Computed values

Calculations on a-Se-Si-Te (18 at.% Si and 8 at.% Te, balance Se) with r²SCAN with HSE06's shift (remark: a learned potential made the glass) yield a refractive index at 1550 nm of 2.505.
Calculations on C22H10F6 in P21/c with r²SCAN+rVV10 yield a formation energy relative to the convex hull of 274 meV/atom, a cohesive energy (E_coh) of 5.51 eV/atom and a crystallographic density Dx of 1.69 g/cm³.
Calculations on Be1 Ge2 N4 Zn1 in I-4 with PBEsol yield a min. optical phonon freq. at Γ (imag. as negative) of 196.9 1/cm, a mean clamped-ion dielectric constant of 5.763, a n_avg (long-wavelength limit, mean over directions) of 2.401 and a birefringence n∥ − n⊥ relative to the optic axis of 0.030.
With r²SCAN+U, we obtain for Bi1 Cr2 O8 Ta1 in Cmmm a theoretical VBM–CBM gap of 0.22 eV.
Calculations on Al2 Co1 Mn1 Pt2 Ti2 in P-4m2 with r²SCAN yield an ωp of 1.34 eV, an rms band velocity at the Fermi level of 2.56 ×10⁵ m/s, a product of resistivity and mean free path of 71.8 ×10⁻¹⁶ Ω m², a min. plasma freq. of 0.95 eV, a maximum plasma frequency of 1.49 eV and a product of resistivity and electron mean free path along the most favourable axis of 58.3 ×10⁻¹⁶ Ω m².
With r²SCAN+rVV10 shifted to the HSE06 gap, we obtain for ordered Sr0.25Ca0.75Br2 in R-3m a refractive index n (λ → ∞) of 1.75, an ion-clamped dielectric constant of 3.08, a refractive index at 589 nm of 1.78, a double refraction at long wavelengths of 0.029, a birefringence at 589 nm of 0.031 and an Abbe number (νd) of 36.
With GW (G0W0@PBEsol), we obtain for Bi1 K4 S4 Sb3 Se4 in Cm a theoretical VBM–CBM gap of 1.42 eV.
Calculations on Ga1 Sb5 Ti10 in I422 with r²SCAN yield a rigidity modulus of 63.9 GPa, an E of 164 GPa, a ν of 0.28, a crystallographic density Dx of 6.64 g/cm³, a bulk modulus (K) of 124 GPa and a universal anisotropy factor AU of 0.31.
Calculations on V3WIr4 in Pmmm with r²SCAN yield an E_f of -0.48 eV/atom.
Calculations on an As antisite on the Si site in As1 Cd1 P1 Si1 in I2_12_12_1 with r²SCAN with HSE06 band edges yield a ZPL energy for hole capture by the 0 charge state of 1.24 eV, a relaxation energy for hole capture in charge state 0 of 0.20 eV, an average phonon energy for hole capture in charge state 0 of 32 meV, a Huang–Rhys factor (lower bound) for hole capture in the 0 charge state of 6.2, a ΔEb (classical, nonradiative hole capture, q = 0) of 1.35 eV and a PL peak position for radiative hole capture by the 0 charge state of 1.04 eV.
Calculations on Cu1 O4 U1 in P2_1/c with r²SCAN yield a maximum phonon frequency of 818 1/cm, a highest LO phonon frequency at Γ of 818 1/cm, a DOS-weighted average phonon frequency ωav of 317 1/cm, a Debye characteristic temperature from the first moment of the phonon spectrum of 607 K, a width of the widest forbidden frequency range between phonon bands of 116 1/cm and an energy of zero-point lattice vibrations of 58.9 meV/atom.
With r²SCAN+U, we obtain for O3 Rb1 U1 in Pm-3m a crystallographic density Dx of 7.57 g/cm³ and a formation energy ΔEcp relative to the most competing phases of -60 meV/atom.
With PBEsol, we obtain for BaMgCu2P2 in P-3m1 (-0.5% biaxial strain in the (11-20) plane) a min. optical phonon freq. at Γ (imag. as negative) of 76.28 1/cm.
With r²SCAN, we obtain for the 121Sb Mössbauer spectrum of Ir3 La2 Ru1 Sb4 in P-4m2 a mean isomer shift δ with respect to InSb of 2.28 mm/s.
With r²SCAN, we obtain for Au4 Ge1 In3 in Pmm2 a density of states at the Fermi level with spin-orbit coupling of 0.29 per eV per atom.
Calculations on a Te interstitial in Al1 Ga1 Te3 in Cc (under the most favorable growth conditions for the defect) with r²SCAN+rVV10 with HSE06 band edges yield an energy of defect formation with the Fermi level at the gap centre of 1.69 eV.
With r²SCAN+rVV10, we obtain for Cu(111)/MgTe(10-10) a shortest interfacial contact distance of 2.60 Å and an interface dipole potential of 0.270 eV.
With r²SCAN+rVV10, we obtain for TbHg(110)/AlGaN2(100) [wurtzite (11-20)] (remark: this method failed a lab check: work of separation) an interfacial work of separation of 2.12 J/m2.
With r²SCAN, we obtain for Ge2 Rh1 Sc3 Zn3 in P-62m a bare Drude plasma energy of 3.15 eV, a minimum unscreened plasma energy over polarizations of 3.05 eV, a lowest bulk plasmon energy of 14.99 eV, a solar-weighted absorptance of an optically thick sample of 48 %, a VLT (10 nm film) of 31 % and a width of the photon-energy range with hyperbolic dispersion of 0.00 eV.
Calculations on holes in Ba2 Mo1 O6 Sr1 in C2/m with r²SCAN+SOC yield a (PF/τ)_max (300 K) of 13 ×10¹⁰ W/(m K² s), a (PF/τ)_max (600 K) of 20 ×10¹⁰ W/(m K² s) and a (PF/τ)_max (900 K) of 25 ×10¹⁰ W/(m K² s).
Calculations on Al3 Cu1 Pd2 Zr3 in P-62m with SevenNet-0 (machine-learned potential) (remark: doubtful: it relaxed to a cell whose proportions differ from the given one's by over 8%) yield a Voigt–Reuss–Hill shear modulus of 17.47 GPa, a polycrystalline Young's modulus (Hill) of 50.14 GPa, a C11 of 154.3 GPa, a C12 of 122.5 GPa, a C13 of 121.9 GPa and a C33 of 127.7 GPa.
Calculations on Ag2 Ba1 Ga3 in Cmcm with r²SCAN yield a real part of the dielectric function at 633 nm of -4.1 and a dielectric loss factor ε″ at 633 nm wavelength of 26.
Calculations on ordered Ta0.25Nb0.75C in Pm-3m with PBEsol yield a min. optical phonon freq. at Γ (imag. as negative) of 171.6 1/cm.
With r²SCAN, we obtain for a substitutional S impurity at the O site paired with a Ga vacancy defect in β-Ga2O3 (remark: S_O–v_Ga(+3) can rearrange into a lower defect; S_O–v_Ga can rearrange into a lower defect) a metastable (+4/+3) thermodynamic transition level above the valence band edge of -0.02 eV and a metastable (+3/+2) thermodynamic transition level above the valence band edge of 2.38 eV.
With r²SCAN+rVV10, we obtain for C9H15F6N3O3PRe in P2_1 an average N Bader charge of -1.11 e, an average H Bader charge of 0.14 e, an average Re Bader charge of 1.52 e, an average C Bader charge of 0.48 e, an average P Bader charge of 4.00 e and an average O Bader charge of -1.22 e.
With r²SCAN, we obtain for La2 S6 Sc1 V1 in P2_1/c (temperature: 600 K) an a-axis phonon thermal conductivity κph of 1.1 W/mK, a b-axis lattice thermal conductivity of 1.5 W/mK and a lattice part of the thermal conductivity along c of 1.6 W/mK.
With r²SCAN+SOC, we obtain for In1 Si1 Te3 in P-31m (remark: The undoped crystal's own electrons and holes change the coefficient by 10 μV/K or more up to 10¹⁸ per cm³ at 600 K and up to 10¹⁹ at 900 K, and the second set's often at heavier doping and lower temperature too. Those values, of which some even have their sign reversed, hang on the gap, and on giving electrons and holes the same relaxation time. r2SCAN usually makes a gap too narrow. HSE06 gives these bands a gap of 0.81 eV) a Seebeck coefficient S (undoped, DOS scattering, 300 K) of 570 μV/K, a Seebeck coefficient S (undoped, DOS scattering, 600 K) of 45 μV/K and a Seebeck coefficient S (undoped, DOS scattering, 900 K) of -125 μV/K.
With r²SCAN, we obtain for Mo3Te4 in R-3 (at 600 K) a phonon frequency below which 50% of the heat is carried of 23 1/cm and a phonon frequency below which 90% of the heat is carried of 46 1/cm.
Calculations on Ag2 Na1 in Fd-3m with r²SCAN yield a real part of the dielectric function at 633 nm of -14 and a dielectric loss factor ε″ at 633 nm wavelength of 6.6.
With r²SCAN, we obtain for a (101)-oriented Co1 Ge3 La1 surface in I4mm (terminated by La over Ge) a WF of 2.14 eV.
With EAM (force field), we obtain for a (010)-oriented Au4 Pd3 surface in Immm (thickness t = 5.9 Å) an E_surf of 1.27 J/m2.
Calculations on F6 V1 Zn1 in P-1 with HSE06 yield a max. abs. magnetic moment per V atom (within atomic spheres) of 0.78 μ_B.